DFT results

1. Fe5Al4 [I4/mmm]: r²SCAN density 5.53 g/cm³, energy above competing phases 71 meV/atom, cohesive energy 4.36 eV/atom, states at Fermi level 0.49 per eV per atom
2. Sc$_2$RuPt [P4/mmm]: PBEsol density 9.733 g/cm³, mean distance to the nearest neighbour 2.760 Å, lattice constant a 3.234 Å, lattice constant c 6.299 Å, mean distance from the Pt site to its 8 nearest neighbours 2.809 Å
3. V$_5$Mo [C2/m]: r²SCAN density 7.04 g/cm³
4. non-crystalline AgInSe (atomic ratio Ag:In:Se = 22:7:71): r2SCAN+rVV10 (remark: a learned potential made the glass) density 5.71 g/cm³